Crystal  Space group  Method  Result
IrHfCa  P4/nmm  PET-OMat-S (machine-learned potential)  cell volume V 148.1 Å³; number of atoms in the cell 6
Ni$_2$Pt$_2$GeSi  P$\bar{6}$m2  MACE-MPA-0 (machine-learned potential)  cell volume V 79.91 Å³; number of formula units Z 1; volume per atom 13.32 Å³
AlNaSSe  R3m  r2SCAN meta-GGA  cell volume V (hexagonal axes) 231.8 Å³; number of atoms in the cell 12
FeNiRbF$_6$  Pmmm  r2SCAN+U  cell volume V (9 atoms) 126.5 Å³
Ge$_2$Pb$_9$C$_5$  R3m  r2SCAN meta-GGA  cell volume V (hexagonal axes) 1075 Å³; number of formula units Z 3
Pb$_2$CaLi  F$\bar{4}$3m  RPBE  cell volume V 486.9 Å³; number of formula units Z 4
HgAg$_2$GeSe$_2$S$_2$  C2  r2SCAN+rVV10  cell volume V (Z = 2) 384.2 Å³
Ag$_2$TcSc$_2$  I4/mmm  r2SCAN meta-GGA  cell volume V 180.3 Å³; number of atoms in the cell 10
Zr2ON2  Fddd  r2SCAN meta-GGA  cell volume V 1123 Å³; number of atoms in the cell 80
ZnHg$_3$MgTe$_5$  R3m  DFT (PBEsol)  cell volume V (hexagonal axes) 988.5 Å³; number of formula units Z 3
CaH$_4$O$_2$BrCl  Imm2  HSE06 hybrid DFT  cell volume V 328.7 Å³; number of formula units Z 2
TaGaCa$_2$O$_6$  R$\bar{3}$  HSE06 hybrid DFT  cell volume V (hexagonal axes) 346.5 Å³; number of atoms in the cell 30
BaAg4Ga2  Cmmm  r2SCAN meta-GGA  cell volume V 304.4 Å³; number of formula units Z 2
Zn$_6$Pd$_3$Nb$_2$Zr  Imm2  HISS  cell volume V (24 atoms) 370.1 Å³
Rb4Au4Se2TeS  Imm2  vdW-DF3-opt1  cell volume V 760.8 Å³; number of atoms in the cell 24
Ti$_2$Ni$_7$O$_{11}$  C2/m  r2SCAN+U  cell volume V (40 atoms) 408.0 Å³